Simulation summary

With r²SCAN, we obtain for CoCu2Al8 (C2/m) a cell volume per atom of 14.8 Å^3/atom.
With r²SCAN, we obtain for ZnTiO3 (Cmc2_1) (-1.5% uniaxial deformation along [010]) a cell volume per atom of 10.5 Å^3/atom.